Ca2PbSnF8 (P4mm, tetragonal); PBE+D3; cell volume V (12 atoms) 194.3 Å³